{"compound": "AlB2-type zirconium diboride", "space_group": "P6/mmm, hexagonal", "system": "under biaxial strain of +1% in the (10-10) plane", "method": "r2SCAN meta-GGA", "electron-phonon coupling constant λ": 0.131, "electronic mean free path at T = 300 K [nm]": 44.34}
{"compound": "CsCl-type LuAu", "method": "r2SCAN meta-GGA", "electron-phonon coupling constant λ": 0.485, "electronic mean free path at T = 300 K [nm]": 6.317}
{"compound": "cubic molybdenum", "space_group": "Im-3m, cubic", "method": "r2SCAN meta-GGA", "electron-phonon coupling constant λ": 0.420, "electronic mean free path at T = 300 K [nm]": 13.27, "experimental value": "electron–phonon coupling constant = 0.41 (bcc, by McMillan's formula, Coulomb pseudopotential taken as 0.13)"}
{"compound": "cubic vanadium", "space_group": "Im-3m, cubic", "system": "under biaxial strain of +0.75% in the (110) plane", "method": "DFT (PBEsol)", "remark": "doubtful", "electron-phonon coupling constant λ": 1.577, "experimental value": "unstrained V (bcc, Im-3m): electron–phonon coupling constant = 0.6"}
{"compound": "B2 TiOs", "method": "r2SCAN meta-GGA", "electron-phonon coupling constant λ": 0.081, "electronic mean free path at T = 300 K [nm]": 59.67}
{"compound": "Cr3Si-type V3Pt", "method": "r2SCAN meta-GGA", "remark": "doubtful", "electron-phonon coupling constant λ": 1.827, "electronic mean free path at T = 300 K [nm]": 0.974}
{"compound": "face-centered cubic platinum", "system": "-2.4% axial strain in the [110] direction", "method": "r2SCAN meta-GGA", "electron-phonon coupling constant λ": 0.686, "electronic mean free path at T = 300 K [nm]": 5.353, "experimental value": "unstrained Pt (Fm-3m): electron–phonon coupling constant = 0.6 (empirical, from tunnelling, Tc and specific heat)"}
{"compound": "fluorite-type platinum dialuminide", "space_group": "Fm-3m, cubic", "system": "under biaxial strain of +1.6% in the (110) plane", "method": "DFT (PBEsol)", "electron-phonon coupling constant λ": 0.414, "electronic mean free path at T = 300 K [nm]": 13.07}
{"compound": "orthorhombic WMoIrPt", "space_group": "Pmm2, orthorhombic", "system": "at the lattice parameters of WMoIrCu", "method": "DFT (PBEsol)", "electron-phonon coupling constant λ": 0.264, "electronic mean free path at T = 300 K [nm]": 11.15}
{"compound": "cubic metallic lithium", "space_group": "Fm-3m, cubic", "system": "under biaxial strain of +1.2% in the (110) plane", "method": "r2SCAN meta-GGA", "electron-phonon coupling constant λ": 0.361, "electronic mean free path at T = 300 K [nm]": 12.20, "experimental value": "unstrained Li (phase not stated): electron–phonon coupling constant = 0.41 (empirical, from tunnelling, Tc and specific heat)"}
{"compound": "B2 ScRu", "space_group": "Pm-3m, cubic", "method": "DFT (PBEsol)", "electron-phonon coupling constant λ": 0.425, "electronic mean free path at T = 300 K [nm]": 9.425}
{"compound": "Ag", "space_group": "Fm-3m", "method": "DFT (PBEsol)", "electron-phonon coupling constant λ": 0.122, "electronic mean free path at T = 300 K [nm]": 52.60, "experimental value": "electron–phonon coupling constant = 0.1 (point-contact (transport-like) lambda, free-electron model, point-contact spectroscopy)"}
{"compound": "Al", "space_group": "Fm-3m", "system": "+1% biaxial strain in the (110) plane, other dimensions held", "method": "r2SCAN meta-GGA", "electron-phonon coupling constant λ": 0.400, "electronic mean free path at T = 300 K [nm]": 25.03, "experimental value": "unstrained Al (Fm-3m): electron–phonon coupling constant = 0.38 (by McMillan's formula)"}
{"compound": "cubic BaLi", "space_group": "Pm-3m, cubic", "method": "r2SCAN meta-GGA", "remark": "doubtful", "electron-phonon coupling constant λ": 0.517}
{"compound": "cubic Ta3TiC4", "space_group": "Pm-3m, cubic", "method": "DFT (PBEsol)", "electron-phonon coupling constant λ": 0.612, "electronic mean free path at T = 300 K [nm]": 5.595}
{"compound": "fluorite-type PtSn2", "method": "r2SCAN meta-GGA", "electron-phonon coupling constant λ": 0.338, "electronic mean free path at T = 300 K [nm]": 14.17}
{"compound": "Pd", "space_group": "Fm-3m", "system": "at 4 GPa", "method": "r2SCAN meta-GGA", "electron-phonon coupling constant λ": 0.374, "electronic mean free path at T = 300 K [nm]": 8.296}
{"compound": "L12 Pt3Sn", "space_group": "Pm-3m, cubic", "system": "pressure: 8 GPa", "method": "DFT (PBEsol)", "electron-phonon coupling constant λ": 0.214, "electronic mean free path at T = 300 K [nm]": 7.706}
{"compound": "trigonal Hf2ZrCN2", "space_group": "P3m1, trigonal", "method": "DFT (PBEsol)", "remark": "doubtful: the k-mesh, or the interpolation on it, may be too coarse", "electron-phonon coupling constant λ": 0.617}
{"compound": "antifluorite diiridium phosphide", "method": "r2SCAN meta-GGA", "electron-phonon coupling constant λ": 0.244, "electronic mean free path at T = 300 K [nm]": 24.35}
{"compound": "face-centered cubic titanium", "system": "pressure: 8 GPa", "method": "DFT (PBEsol)", "electron-phonon coupling constant λ": 1.224, "electronic mean free path at T = 300 K [nm]": 1.688, "experimental value": "Ti (P63/mmc) at ambient pressure: electron–phonon coupling constant = 0.38 (empirical, from tunnelling, Tc and specific heat)"}
{"compound": "NaCl-type scandium monoselenide", "method": "DFT (PBEsol)", "remark": "doubtful", "electron-phonon coupling constant λ": 1.100, "electronic mean free path at T = 300 K [nm]": 2.043}
{"compound": "β′-CuZn", "system": "pressure: 12 GPa", "method": "DFT (PBEsol)", "electron-phonon coupling constant λ": 0.246, "electronic mean free path at T = 300 K [nm]": 21.34}
{"compound": "cubic trinickel silicide", "space_group": "Pm-3m, cubic", "system": "pressure: 3 GPa", "method": "DFT (PBEsol)", "remark": "doubtful", "electron-phonon coupling constant λ": 0.106, "electronic mean free path at T = 300 K [nm]": 11.07}